MS-B86bl run on In6AlP5Sb2 (space group R3m) finished: unit cell volume (hexagonal axes, 42 atoms) = 1171 Å³
PET-OMat-S (machine-learned potential) run on C5CrMo3W (space group Amm2, #38) finished: unit cell volume = 200.4 Å³, number of formula units Z = 2
PET-OMat-S (machine-learned potential) run on CaIr4Y (space group F-43m, #216) finished: unit cell volume = 435.4 Å³, number of formula units Z = 4
r²SCAN+D4 run on SiBr4 (space group P21/c) finished: unit cell volume (Z = 4) = 681.4 Å³
rigid-ion Morse (force field) run on O6SnSr2Zr (space group I4/m, #87) finished: conventional cell volume (Z = 2) = 275.0 Å³
r2SCAN meta-GGA run on TaRe2Al (space group Fm-3m) finished: unit-cell volume = 244.0 Å³, number of formula units Z = 4, volume per atom = 15.25 Å³
r2SCAN meta-GGA run on AlB8Mg3 (space group P6/mmm, #191) finished: unit cell volume = 110.4 Å³, number of atoms in the cell = 12
DFT (PBEsol) run on NiSc (space group Pm-3m, #221) finished: volume of the unit cell (2 atoms) = 30.42 Å³
DFT (PBEsol) run on Al2Ca4Cu5Zn (space group Amm2, #38) finished: unit cell volume (Z = 2) = 428.7 Å³
r2SCAN meta-GGA run on Cl6HgSn (space group R-3, #148) finished: volume of the conventional unit cell (hexagonal axes, Z = 3) = 613.6 Å³
r²SCAN+U run on BaCu3O12Si4 (space group C2/m, #12) finished: cell volume V (Z = 2) = 470.4 Å³
DFT (PBEsol) run on As6Cu4N12O (space group I-43m, #217) finished: volume of the conventional unit cell (46 atoms) = 590.3 Å³